Simulation summary

We ran r2SCAN on ScB3C3 (space group Pm-3n) and found that its magnetic moment per formula unit is 0.00 μB.

We ran HSEsol on orthorhombic CsNaCdTe₂ (space group Cmme, no. 67) and found that its total magnetic moment per formula unit is 0.00 μB.

We ran r2SCAN on orthorhombic Sc₃Au₄C (space group Immm, no. 71) and found that its magnetic moment is 0.95 μB/formula unit.

We ran BEEF-vdW on Ti3CoRh2 (space group P4/mmm) (remark: doubtful; other calculations of this phase find no net moment) and found that its net moment per formula unit is 0.92 μB.

When tetragonal CsAlSiSe₄ (space group I-4, no. 82) is calculated with r2SCAN+rVV10, the net magnetisation is 0.00 μB per formula unit.

We ran r2SCAN on Sc4Mg2HfTaAs8 (space group Cmmm) and found that its magnetic moment per formula unit is 0.00 μB.

We ran r2SCAN+rVV10 on tetragonal Li₂MgSe₂ (space group P4₂/nmc, no. 137) and found that its net moment is 0.00 μB/formula unit.

We ran r2SCAN on hexagonal ZrTiRh₆ (space group P6₃/mmc, no. 194) and found that its total magnetic moment is 0.00 μB per formula unit.

When NiP2O6 (space group P-31m) is calculated with HSE03 (remark: not the ground state), the net magnetisation per formula unit is 2.00 μ_B.

We ran r2SCAN on hexagonal VCrP (space group P-62m, no. 189) and found that its magnetic moment is 0.00 μB per formula unit.

We ran r2SCAN on monoclinic CrSBr (space group C2/m, no. 12) (remark: another spin order may be lower) and found that its total spin moment per formula unit is 3.0 μB.

When tetragonal RuRh₂PtAl₄ (space group I4/mmm, no. 139) is calculated with r2SCAN, the net moment per formula unit is 0.00 μB.

We ran optB88-vdW on tetragonal Ti₂FeCu₉ (space group P4/mmm, no. 123) (remark: doubtful; another spin order may be lower) and found that its magnetic moment per formula unit is 4.57 μB.

We ran HSE06 on rhombohedral CrRuIrGa (space group R3m, no. 160) and found that its magnetic moment is 0.00 μB/formula unit.

We ran r2SCAN on monoclinic SrSnSiO₅ (space group C2/c, no. 15) and found that its magnetic moment is 0.00 μB/formula unit.

We ran optPBE-vdW on Mn4Al4Si3Ge (space group I4mm) (remark: another spin order may be lower) and found that its total magnetic moment is 6.33 μB per formula unit.

We ran r2SCAN+rVV10 on ThHf2N4 (space group Cmcm) and found that its magnetic moment is 0.00 μB/formula unit.

We ran HSE06 on Y2ScAlO6 (space group P21/c) and found that its net magnetic moment is 0.00 μB/formula unit.

When α-Ti₃AlC₂ is calculated with r2SCAN+rVV10, the total spin moment is 0.00 μB/formula unit.

When monoclinic Ca₄ScGaAl₂O₁₀ (space group P2₁/c, no. 14) is calculated with HSE06, the total spin moment per formula unit is 0.00 μB.

We ran r2SCAN+rVV10 on monoclinic BiCl₂F (space group P2₁/m, no. 11) and found that its magnetic moment is 0.00 μB/formula unit.

We ran PBE on hexagonal Sc₂CuP₂ (space group P6₃/mmc, no. 194) and found that its total magnetic moment per formula unit is 0.00 μB.

When orthorhombic SiO₂ (space group Ama2, no. 40) is calculated with r2SCAN, the magnetic moment is 0.00 μB/formula unit.

When orthorhombic SrNdGaO₄ (space group Pna2₁, no. 33) is calculated with rev-vdW-DF2 (remark: 4f moments left out), the total spin moment per formula unit is 0.00 μB.

When orthorhombic Y₄As₂Se₃ (space group Cmcm, no. 63) is calculated with r2SCAN+rVV10, the magnetic moment per formula unit is 0.00 μB.

When rhombohedral TmCuMgS₃ (space group R3m, no. 160) is calculated with r2SCAN+rVV10 (remark: 4f moments left out), the net moment is 0.00 μB/formula unit.

When NpFe2Si2 (space group I4/mmm) is calculated with PBEsol+SOC (remark: other calculations of this phase find no net moment), the magnetic moment is 2.11 μB/formula unit.

We ran HSE06 on tetragonal FeGaO₄ (space group I4₁md, no. 109) and found that its net moment per formula unit is 0.00 μB.

We ran HSE06 on rhombohedral PbSb₂Te₄ (space group R-3m, no. 166) and found that its net magnetic moment is 0.00 μB/formula unit.

When trigonal PbTe₂ (space group P3m1, no. 156) is calculated with r2SCAN, the total spin moment per formula unit is 0.00 μB.

When orthorhombic Yb₃AsN (space group Pnma, no. 62) is calculated with r2SCAN, the total magnetic moment per formula unit is 0.00 μB.

When tetragonal LiCrTi₂O₆ (space group I4₁/amd, no. 141) is calculated with r2SCAN, the magnetic moment is 0.00 μB per formula unit.